{"formula": "trigonal GaAl2P3", "sg": "P3m1, no. 156", "xc": "DFT-LDA", "conventional cell volume (12 atoms) [Å³]": 241.0, "volume per atom [Å³]": 20.09}
{"formula": "tetragonal Mg4IrPd", "sg": "I422, no. 97", "xc": "revTPSS", "volume of the unit cell (Z = 2) [Å³]": 222.7}
{"formula": "triclinic GdAgHg6Cd4Te4Se8", "sg": "P1, no. 1", "xc": "r2SCAN+rVV10", "unit cell volume (24 atoms) [Å³]": 743.0}
{"formula": "tetragonal Ba2AlTaSe6", "sg": "P4/mmm, no. 123", "xc": "SevenNet-0 (machine-learned potential)", "cell volume V [Å³]": 273.8, "number of formula units Z": 1, "volume per atom [Å³]": 27.38}
{"formula": "orthorhombic TlF", "sg": "Pbcm, no. 57", "xc": "vdW-DF-cx", "volume of the conventional unit cell (Z = 4) [Å³]": 168.3, "volume per atom [Å³]": 21.04}
{"formula": "HfTi3Bi2P2", "sg": "P3m1", "xc": "DFT (PBEsol)", "volume of the unit cell (8 atoms) [Å³]": 151.0}
{"formula": "tetragonal VCuAl2", "sg": "P4/mmm, no. 123", "xc": "r2SCAN+rVV10", "unit cell volume (4 atoms) [Å³]": 54.04}
{"formula": "rock-salt WN", "xc": "DFT-LDA", "volume of the unit cell [Å³]": 78.14, "number of formula units Z": 4}
{"formula": "hexagonal SnC", "sg": "P63/mmc, no. 194", "xc": "rev-vdW-DF2", "unit cell volume (4 atoms) [Å³]": 82.96}
{"formula": "tetragonal CdFe2Te4", "sg": "I-4, no. 82", "xc": "HSE06 hybrid DFT", "conventional cell volume [Å³]": 454.4, "number of formula units Z": 2}
{"formula": "hexagonal Li3As", "sg": "P63/mmc, no. 194", "xc": "PBEsol+D3(BJ)", "unit-cell volume (Z = 2) [Å³]": 116.8}
{"formula": "trigonal MoCrGaC", "sg": "P-3m1, no. 164", "xc": "r2SCAN+rVV10", "cell volume [Å³]": 95.56, "number of atoms in the cell": 8, "volume per atom [Å³]": 11.95}
{"formula": "tetragonal TiNi6Pt4ZnAl8", "sg": "I-4, no. 82", "xc": "DFT (PBEsol)", "cell volume (Z = 2) [Å³]": 517.6}
{"formula": "tetragonal Sc2GaN3", "sg": "I4/mmm, no. 139", "xc": "DFT (PBEsol)", "volume of the conventional unit cell [Å³]": 128.0, "number of atoms in the cell": 12}
{"formula": "rhombohedral Mg3V2O8", "sg": "R-3m, no. 166", "xc": "r2SCAN meta-GGA", "conventional cell volume (hexagonal axes, Z = 3) [Å³]": 426.7, "volume per atom [Å³]": 10.94}
{"formula": "tetragonal Cu8Ge", "sg": "I4/mmm, no. 139", "xc": "r2SCAN meta-GGA", "unit cell volume [Å³]": 213.1, "number of atoms in the cell": 18}
{"formula": "orthorhombic Li2AuI3", "sg": "C222, no. 21", "xc": "r2SCAN+rVV10", "cell volume [Å³]": 784.6, "number of atoms in the cell": 24}
{"formula": "cubic Sr2Ge", "sg": "Fm-3m, no. 225", "xc": "DFT (PBEsol)", "volume of the conventional unit cell [Å³]": 433.9, "number of formula units Z": 4}
{"formula": "monoclinic Li2Au3Cl6", "sg": "C2/m, no. 12", "xc": "DFT (PBE)", "unit cell volume [Å³]": 546.4, "number of formula units Z": 2, "volume per atom [Å³]": 24.84}
{"formula": "Cu2CTe3", "sg": "P21/m", "xc": "r2SCAN+rVV10", "cell volume (Z = 12) [Å³]": 1632, "volume per atom [Å³]": 22.67}
{"formula": "Sc3MnRh4", "sg": "R-3m", "xc": "r2SCAN meta-GGA", "unit cell volume (hexagonal axes) [Å³]": 380.9, "number of formula units Z": 3}
{"formula": "ScAgSeTe", "sg": "R-3m", "xc": "DFT (PBEsol)", "cell volume (hexagonal axes) [Å³]": 571.5, "number of formula units Z": 6}
{"formula": "orthorhombic CdB4Si", "sg": "Pmmm, no. 47", "xc": "DFT (PBEsol)", "conventional cell volume (6 atoms) [Å³]": 59.94}
{"formula": "cubic LiBaIrF6", "sg": "F-43m, no. 216", "xc": "r2SCAN meta-GGA", "volume of the conventional unit cell (36 atoms) [Å³]": 515.5, "volume per atom [Å³]": 14.32}
{"formula": "RbTaSI3Cl", "sg": "P1", "xc": "DFT (PBEsol)", "volume of the conventional unit cell [Å³]": 248.8, "number of atoms in the cell": 7, "volume per atom [Å³]": 35.55}
{"formula": "AgHfF7", "sg": "P21", "xc": "HSE06 hybrid DFT", "unit cell volume (18 atoms) [Å³]": 251.3}
{"formula": "Mg2GePBr3", "sg": "P4/mmm", "xc": "DFT (PBEsol)", "volume of the unit cell [Å³]": 160.8, "number of atoms in the cell": 7, "volume per atom [Å³]": 22.98}
{"formula": "Na2MnGeO4", "sg": "Pc", "xc": "r2SCAN+U", "cell volume V [Å³]": 221.8, "number of formula units Z": 2}
{"formula": "In3GaAs4", "sg": "Cm", "xc": "PET-MAD-S 1.6 (machine-learned potential)", "unit cell volume [Å³]": 431.7, "number of atoms in the cell": 16}
{"formula": "PbFe2F6", "sg": "P-31m", "xc": "SevenNet-l3i5 (machine-learned potential)", "remark": "doubtful: it relaxed to a cell whose proportions differ from the given one's by over 8%", "volume of the conventional unit cell [Å³]": 140.8, "number of atoms in the cell": 9}
{"formula": "tetragonal BaAg2Ge2", "sg": "I4/mmm, no. 139", "xc": "r2SCAN meta-GGA", "volume of the unit cell [Å³]": 229.9, "number of atoms in the cell": 10, "volume per atom [Å³]": 22.99}
{"formula": "tetragonal Ti2TaCo3", "sg": "P4/mmm, no. 123", "xc": "r2SCAN meta-GGA", "unit cell volume (Z = 1) [Å³]": 78.70}